Calculated properties

Q: What does r2SCAN give for genthelvite (Be$_3$O$_{12}$SSi$_3$Zn$_4$)?
A: The number of 3d electrons per zinc atom in filled states is 9.9, the centre of gravity of the occupied Zn 3d states with respect to the top of the valence band is -3.97 eV, the number of 3p electrons per silicon atom in filled states is 0.9, the centre of gravity of the occupied Si 3p states with respect to the top of the valence band is -4.07 eV, the number of 2p electrons per oxygen atom in filled states is 5.2 and the centre of gravity of the occupied O 2p states with respect to the top of the valence band is -2.61 eV.

Task: estimate the r2SCAN result for C$_2$HfIn$_2$Ti$_3$ in No. 156.
Answer: number of 5d electrons per hafnium atom in filled states 3.0, number of 3d electrons per titanium atom in filled states 2.8, mean energy of the filled titanium 3d states measured from the Fermi level -2.19 eV, number of 5s electrons per indium atom in filled states 1.2, mean energy of the filled indium 5s states measured from the Fermi level -5.41 eV and number of 5p electrons per indium atom in filled states 2.3

Task: estimate the r2SCAN+rVV10 result for Ag$_2$BaSe$_2$ in No. 62.
Answer: number of 4d electrons per silver atom in filled states 9.8, centre of gravity of the occupied Ag 4d states with respect to the top of the valence band -4.03 eV, number of 5p electrons per barium atom in filled states 6.0, centre of gravity of the occupied Ba 5p states with respect to the top of the valence band -13.31 eV, number of 4p electrons per selenium atom in filled states 5.1 and centre of gravity of the occupied Se 4p states with respect to the top of the valence band -2.71 eV

Task: estimate the r2SCAN result for IrTaZn in No. 189.
Answer: number of 5d electrons per tantalum atom in filled states 4.2, mean energy of the filled tantalum 5d states measured from the Fermi level -2.64 eV, number of 5d electrons per iridium atom in filled states 8.1, mean energy of the filled iridium 5d states measured from the Fermi level -3.21 eV, number of 3d electrons per zinc atom in filled states 9.9 and mean energy of the filled zinc 3d states measured from the Fermi level -7.26 eV

Task: estimate the r2SCAN+rVV10 result for La4CBi2 in I4/mmm.
Answer: number of 5d electrons per lanthanum atom in filled states 2.0, number of 4f electrons per lanthanum atom in filled states 0.2, mean energy of the filled lanthanum 4f states measured from the Fermi level -1.69 eV, number of 2p electrons per carbon atom in filled states 3.0, mean energy of the filled carbon 2p states measured from the Fermi level -2.11 eV and number of 6s electrons per bismuth atom in filled states 1.6

Task: estimate the r2SCAN+U result for Ba$_2$Fe$_3$O$_8$Y in No. 123.
Answer: number of 2p electrons per oxygen atom in filled states 5.2 and centre of gravity of the occupied O 2p states with respect to the top of the valence band -3.20 eV

Q: What does r2SCAN+rVV10 give for CH7F5N4Zr in Pnma?
A: The number of 1s electrons per hydrogen atom in filled states is 0.5, the centre of gravity of the occupied H 1s states with respect to the top of the valence band is -7.01 eV, the number of 2p electrons per fluorine atom in filled states is 5.6 and the centre of gravity of the occupied F 2p states with respect to the top of the valence band is -3.67 eV.

Q: What does r2SCAN give for Pd$_8$Sn$_2$Zr in No. 12?
A: The number of 4d electrons per zirconium atom in filled states is 2.7, the mean energy of the filled zirconium 4d states measured from the Fermi level is -2.89 eV, the number of 4d electrons per palladium atom in filled states is 9.3, the mean energy of the filled palladium 4d states measured from the Fermi level is -2.93 eV, the number of 5s electrons per tin atom in filled states is 1.4 and the mean energy of the filled tin 5s states measured from the Fermi level is -7.95 eV.

Task: estimate the r2SCAN result for BaHfO$_6$SnSr in No. 216.
Answer: number of 5p electrons per tin atom in filled states 0.9, centre of gravity of the occupied Sn 5p states with respect to the top of the valence band -3.79 eV, number of 2p electrons per oxygen atom in filled states 5.1 and centre of gravity of the occupied O 2p states with respect to the top of the valence band -1.79 eV

Q: What does r2SCAN+U give for Cl$_{12}$In$_5$Np$_2$ in No. 12?
A: The number of 5s electrons per indium atom in filled states is 1.7, the centre of gravity of the occupied In 5s states with respect to the top of the valence band is -3.47 eV, the number of 5p electrons per indium atom in filled states is 0.9, the number of 6d electrons per neptunium atom in filled states is 1.6, the number of 5f electrons per neptunium atom in filled states is 4.2 and the centre of gravity of the occupied Np 5f states with respect to the top of the valence band is -1.31 eV.

Task: estimate the r2SCAN result for GaHf$_6$Zn in No. 123.
Answer: number of 5d electrons per hafnium atom in filled states 3.2, mean energy of the filled hafnium 5d states measured from the Fermi level -1.67 eV, number of 3d electrons per zinc atom in filled states 9.9, mean energy of the filled zinc 3d states measured from the Fermi level -6.98 eV, number of 4s electrons per gallium atom in filled states 1.1 and mean energy of the filled gallium 4s states measured from the Fermi level -7.03 eV

Q: What does r2SCAN give for Bi$_2$O$_5$Ti in No. 36?
A: The number of 6s electrons per bismuth atom in filled states is 1.7, the centre of gravity of the occupied Bi 6s states with respect to the top of the valence band is -7.90 eV, the number of 6p electrons per bismuth atom in filled states is 1.3, the centre of gravity of the occupied Bi 6p states with respect to the top of the valence band is -3.32 eV, the number of 3d electrons per titanium atom in filled states is 2.1 and the centre of gravity of the occupied Ti 3d states with respect to the top of the valence band is -3.07 eV.

Task: estimate the r2SCAN result for AgCr$_4$Se$_8$Sn in No. 216.
Answer: number of 4d electrons per silver atom in filled states 9.8, mean energy of the filled silver 4d states measured from the Fermi level -4.19 eV, number of 3d electrons per chromium atom in filled states 4.7, mean energy of the filled chromium 3d states measured from the Fermi level -2.78 eV, number of 5s electrons per tin atom in filled states 1.6 and mean energy of the filled tin 5s states measured from the Fermi level -7.43 eV

Q: What does r2SCAN+U give for huntite-type erbium iron borate in No. 155?
A: The number of 2p electrons per oxygen atom in filled states is 5.0 and the centre of gravity of the occupied O 2p states with respect to the top of the valence band is -3.19 eV.

Q: What does r2SCAN give for Al$_2$BaGa$_2$ in No. 139?
A: The number of 5p electrons per barium atom in filled states is 5.9, the mean energy of the filled barium 5p states measured from the Fermi level is -13.58 eV, the number of 4s electrons per gallium atom in filled states is 1.2, the mean energy of the filled gallium 4s states measured from the Fermi level is -6.18 eV, the number of 4p electrons per gallium atom in filled states is 2.3 and the mean energy of the filled gallium 4p states measured from the Fermi level is -2.92 eV.

Task: estimate the r2SCAN+rVV10 result for BaBr$_5$Cs$_2$Tl in No. 36.
Answer: number of 5p electrons per cesium atom in filled states 6.0, centre of gravity of the occupied Cs 5p states with respect to the top of the valence band -7.60 eV, number of 6s electrons per thallium atom in filled states 2.0, centre of gravity of the occupied Tl 6s states with respect to the top of the valence band -3.86 eV, number of 6p electrons per thallium atom in filled states 0.9 and number of 5p electrons per barium atom in filled states 6.0

Task: estimate the r2SCAN result for Gd$_2$GeO$_5$ in No. 15.
Answer: number of 4p electrons per germanium atom in filled states 1.0, centre of gravity of the occupied Ge 4p states with respect to the top of the valence band -3.72 eV, number of 2p electrons per oxygen atom in filled states 4.9 and centre of gravity of the occupied O 2p states with respect to the top of the valence band -1.83 eV

Q: What does r2SCAN+U give for CrF$_7$Pb$_2$ in No. 14?
A: The number of 6s electrons per lead atom in filled states is 1.9, the centre of gravity of the occupied Pb 6s states with respect to the top of the valence band is -5.19 eV, the number of 6p electrons per lead atom in filled states is 0.6, the centre of gravity of the occupied Pb 6p states with respect to the top of the valence band is -4.26 eV, the number of 3d electrons per chromium atom in filled states is 3.9 and the centre of gravity of the occupied Cr 3d states with respect to the top of the valence band is -2.17 eV.

Q: What does r2SCAN give for CaCoZn$_3$ in No. 63?
A: The number of 3d electrons per cobalt atom in filled states is 8.0, the mean energy of the filled cobalt 3d states measured from the Fermi level is -2.18 eV, the number of 3d electrons per zinc atom in filled states is 10 and the mean energy of the filled zinc 3d states measured from the Fermi level is -7.47 eV.

Q: What does r2SCAN give for Ag$_2$Mg$_3$Zn$_7$ in No. 166?
A: The number of 4d electrons per silver atom in filled states is 9.9, the mean energy of the filled silver 4d states measured from the Fermi level is -5.49 eV, the number of 3d electrons per zinc atom in filled states is 10 and the mean energy of the filled zinc 3d states measured from the Fermi level is -7.92 eV.

Task: estimate the r2SCAN result for IrNiPtRh in No. 99.
Answer: number of 3d electrons per nickel atom in filled states 8.7, mean energy of the filled nickel 3d states measured from the Fermi level -2.03 eV, number of 4d electrons per rhodium atom in filled states 8.2, mean energy of the filled rhodium 4d states measured from the Fermi level -3.16 eV, number of 5d electrons per iridium atom in filled states 7.8 and mean energy of the filled iridium 5d states measured from the Fermi level -3.80 eV

Q: What does r2SCAN+rVV10 give for BaBr$_5$CsHg in No. 15?
A: The number of 5p electrons per cesium atom in filled states is 6.0, the centre of gravity of the occupied Cs 5p states with respect to the top of the valence band is -6.33 eV, the number of 5p electrons per barium atom in filled states is 6.0, the centre of gravity of the occupied Ba 5p states with respect to the top of the valence band is -11.00 eV, the number of 5d electrons per mercury atom in filled states is 10 and the centre of gravity of the occupied Hg 5d states with respect to the top of the valence band is -5.23 eV.

Task: estimate the r2SCAN+U result for BaCo$_6$Cu$_2$O$_{24}$Sr$_7$ in No. 38.
Answer: number of 5p electrons per barium atom in filled states 5.9, mean energy of the filled barium 5p states measured from the Fermi level -9.95 eV, number of 3d electrons per copper atom in filled states 9.0, mean energy of the filled copper 3d states measured from the Fermi level -3.16 eV, number of 3d electrons per cobalt atom in filled states 6.8 and mean energy of the filled cobalt 3d states measured from the Fermi level -4.90 eV

Task: estimate the r2SCAN result for MoNb$_2$Ti$_3$ in No. 11.
Answer: number of 3d electrons per titanium atom in filled states 2.8, mean energy of the filled titanium 3d states measured from the Fermi level -1.33 eV, number of 4d electrons per niobium atom in filled states 4.4, mean energy of the filled niobium 4d states measured from the Fermi level -1.65 eV, number of 4d electrons per molybdenum atom in filled states 5.5 and mean energy of the filled molybdenum 4d states measured from the Fermi level -1.68 eV